Computed values

Crystal  Space group  Method  Result
TiTa3Nb2  Cmmm  r2SCAN  magnitude of the Ti spin magnetic moment with spin-orbit coupling 0.63 μ_B
Sr2AlUO6  Fm-3m  r2SCAN+U  magnitude of the U spin magnetic moment with spin-orbit coupling 0.81 μ_B
YSc6Hf2  P-6m2  r2SCAN  magnitude of the Y spin magnetic moment with spin-orbit coupling 0.31 μ_B; net spin moment with SOC 0.66 μB per formula unit
CrVI4  P-1  r2SCAN+U+rVV10  magnitude of the Cr spin magnetic moment with spin-orbit coupling 3.75 μ_B; magnitude of the V spin magnetic moment with spin-orbit coupling 2.68 μ_B
CoIr  P2/m  r2SCAN  magnitude of the Co spin magnetic moment with spin-orbit coupling 1.96 μ_B
KSrNpBr6  P-31c  r2SCAN+U  magnitude of the Np spin magnetic moment with spin-orbit coupling 3.65 μ_B; net spin moment with SOC 3.88 μB per formula unit
K4TlNp3O12  Im-3m  r2SCAN  magnitude of the Tl spin magnetic moment with spin-orbit coupling 0.15 μ_B; magnitude of the Np spin magnetic moment with spin-orbit coupling 0.98 μ_B
CsIn2NpBr6  R3  r2SCAN+U  magnitude of the Np spin magnetic moment with spin-orbit coupling 3.65 μ_B; net spin moment with SOC 3.88 μB per formula unit
Zn2FeWO6  P2_1/c  r2SCAN+U  magnitude of the Fe spin magnetic moment with spin-orbit coupling 3.39 μ_B
FrEuMo2O8  P-3m1  r2SCAN+U  magnitude of the Eu spin magnetic moment with spin-orbit coupling 5.88 μ_B; net spin moment with SOC 5.97 μB per formula unit
KCuPaTe3  Cmcm  r2SCAN+rVV10  magnitude of the Pa spin magnetic moment with spin-orbit coupling 0.97 μ_B
Rb3Np2S7  Cmmm  r2SCAN+rVV10  magnitude of the Np spin magnetic moment with spin-orbit coupling 1.81 μ_B
CdMnSnCl6  P-31c  r2SCAN+U+rVV10  magnitude of the Mn spin magnetic moment with spin-orbit coupling 4.49 μ_B
Hg2Co2O2(SO4)2·H2O  Pbcm  r2SCAN+U  magnitude of the Co spin magnetic moment with spin-orbit coupling 2.62 μ_B
MnSn4Se5  I4  r2SCAN+rVV10  magnitude of the Mn spin magnetic moment with spin-orbit coupling 4.39 μ_B
V6WFe5  Immm  r2SCAN  magnitude of the W spin magnetic moment with spin-orbit coupling 0.46 μ_B; magnitude of the Fe spin magnetic moment with spin-orbit coupling 2.48 μ_B; net spin moment with SOC 3.87 μB per formula unit
NpPd2Ge2  I4/mmm  r2SCAN  magnitude of the Np spin magnetic moment with spin-orbit coupling 3.67 μ_B
KCuPuBr5  C2/c  r2SCAN+U  magnitude of the Pu spin magnetic moment with spin-orbit coupling 4.68 μ_B; net spin moment with SOC 4.86 μB per formula unit
PtAu2F8  P2_1/c  r2SCAN  magnitude of the Au spin magnetic moment with spin-orbit coupling 0.48 μ_B; net spin moment with SOC 1.89 μB per formula unit
Fe2Pd8Au  Immm  r2SCAN  magnitude of the Fe spin magnetic moment with spin-orbit coupling 3.55 μ_B; net spin moment with SOC 9.14 μB per formula unit
CrSnO2  P6_3/mmc  r2SCAN+U  magnitude of the Cr spin magnetic moment with spin-orbit coupling 2.51 μ_B; net spin moment with SOC 2.99 μB per formula unit
CdMn3I8  R-3m  r2SCAN+U+rVV10  magnitude of the Mn spin magnetic moment with spin-orbit coupling 4.63 μ_B
BiCrO4  P2_1/c  r2SCAN+U+rVV10  magnitude of the Cr spin magnetic moment with spin-orbit coupling 0.78 μ_B; net spin moment with SOC 0.99 μB per formula unit
Fe3Ni2Pt4  C2/m  r2SCAN  magnitude of the Ni spin magnetic moment with spin-orbit coupling 0.84 μ_B; magnitude of the Pt spin magnetic moment with spin-orbit coupling 0.38 μ_B; net spin moment with SOC 12.49 μB per formula unit
TlUF6  Fm-3m  r2SCAN+U  magnitude of the U spin magnetic moment with spin-orbit coupling 0.82 μ_B; net spin moment with SOC 0.94 μB per formula unit
PuCm2O6  P-3m1  r2SCAN+U  magnitude of the Pu spin magnetic moment with spin-orbit coupling 2.85 μ_B; absolute local spin moment on curium including SOC 5.90 μ_B; magnitude of the O spin magnetic moment with spin-orbit coupling 0.09 μ_B; net spin moment with SOC 15.54 μB per formula unit
Fe14CoIr  Cmmm  r2SCAN  magnitude of the Co spin magnetic moment with spin-orbit coupling 1.96 μ_B; magnitude of the Ir spin magnetic moment with spin-orbit coupling 0.67 μ_B; net spin moment with SOC 40.24 μB per formula unit
V2TeSe3  P-6m2  r2SCAN+rVV10  magnitude of the V spin magnetic moment with spin-orbit coupling 1.12 μ_B
FePt7Cu4  C2/m  r2SCAN  magnitude of the Fe spin magnetic moment with spin-orbit coupling 3.48 μ_B; net spin moment with SOC 4.70 μB per formula unit
Ce2Pt8P  Amm2  r2SCAN  magnitude of the Ce spin magnetic moment with spin-orbit coupling 0.84 μ_B; net spin moment with SOC 1.65 μB per formula unit
Cs2NpO2F4  C2/m  r2SCAN+U  magnitude of the Np spin magnetic moment with spin-orbit coupling 0.75 μ_B; net spin moment with SOC 0.93 μB per formula unit
NbCoNiPt  Pmmm  r2SCAN  magnitude of the Co spin magnetic moment with spin-orbit coupling 1.13 μ_B